Compound	Space group	Theory	Result
orthorhombic Ag2 Pb1 S4 Sn1	Imma	r2SCAN meta-GGA	unit cell volume 675.4 Å³; number of formula units Z 4
trigonal Bi4 Ge1 Te7	P3̄m1	GFN1-xTB (tight binding)	unit cell volume (Z = 1) 346.5 Å³; volume per atom 28.87 Å³
BaMnF4	Cmc21	r2SCAN+U+rVV10	unit cell volume (Z = 4) 374.2 Å³
trigonal ordered Si₀.₅Sn₀.₅	P3̄m1	PET-OMat-S (machine-learned potential)	unit cell volume 110.2 Å³; number of atoms in the cell 4